DFT results

Calculations on monoclinic Bi1 C2 Fr1 O6 (C2/c, monoclinic) with DFT-HSE06 yield a calculated min. direct gap of 5.78 eV, a calculated SOC-corrected band gap of 4.86 eV and a calculated spin-orbit-corrected direct band-gap energy of 4.88 eV. With DFT-r2SCAN, we obtain for melt-quenched amorphous silicon titanium oxynitride (Ti/(Si+Ti) = 0.09, N/(N+O) = 0.12) (remark: a learned potential made the glass) a calculated bandgap with tail states of 2.684 eV. Calculations on orthorhombic Ca1 Sr5 (Amm2, orthorhombic) with DFT-r2SCAN yield a worst-axis resistivity scaling figure of merit ρ0 × λ of 184 ×10⁻¹⁶ Ω m². Calculations on hexagonal As1 Ca1 Li1 (P-6m2, hexagonal) with DFT-r2SCAN yield an effective mass of electrons of 0.61 m_e.